Calculations on rhombohedral NiCo3Zr2 (R-3m) with r2SCAN yield a mean-field critical temperature of 1040 K, a θCW of 1040 K and a bandwidth of spin-wave excitations of 780 meV.
Calculations on monoclinic Mg2Na3SbO6 (C2/m) with r2SCAN yield an elastic shear modulus of 76.3 GPa, a Young's modulus of 185 GPa, a transverse contraction ratio of 0.21, a ρ of 4.23 g/cm3, a K of 106 GPa and an elastic anisotropy index Aᵁ of 0.32.
Calculations on In2Ga4Sn3 (C2/m) with r2SCAN yield a R(450 nm) of 86 %, a R(550 nm) of 86 %, a R(633 nm) of 85 % and a R(650 nm) of 85 %.
With r2SCAN+U, we obtain for Zn2WO4 (C2/c) an effective LO phonon energy ħω_LO of 47 meV.
Calculations on trigonal Bi2O2S (P-3m1) ((0001) biaxial strain, ε = -1%) with HSE06 yield a volume per atom of 18.1 Å³ per atom.
With r2SCAN, we obtain for trigonal ZnCd2S2Se (P3m1) (at 1.5 GPa) an electron effective mass m* of 0.14 m0.
Calculations on KMgIn3 (I-4m2) with r2SCAN yield a ρ of 4.64 g/cm3, a decomposition energy ΔEd (compound minus competing phases) of 21 meV/atom, a cohesive energy of 2.17 eV atom⁻¹ and a DOS(EF) of 0.41 per eV per atom.
With r2SCAN+rVV10, we obtain for monoclinic InBi3S6 (P2_1/m) an enthalpy of formation of -0.51 eV atom⁻¹.
With r2SCAN+rVV10 with HSE06 band edges, we obtain for interstitial H in O1-NiO2 (P-3m1) (remark: further charges may be stable) a photoluminescence linewidth at room temperature for recombination of a valence-band hole with the defect in charge state 0 of 0.38 eV.
With HSE06, we obtain for SrLa3MgAlO8 (Amm2) a high-frequency relative permittivity of 4.02, a refractive index n of 2.01, an optical birefringence of 0.060, a reflectance in the transparent region below the gap of 0.112 and an electronic polarisability of 22.1 Å³ per formula unit.
Calculations on rhombohedral Bi2Te3 (0001) on a cubic Si (111) substrate, coincidence cell 3 with r2SCAN+rVV10 yield a minimum atom–atom distance between film and substrate of 2.62 Å.
Calculations on monoclinic SnZnAg2Te3S (Cm) with r2SCAN+rVV10 yield an elastic shear modulus of 15 GPa and a Young's modulus of 41 GPa.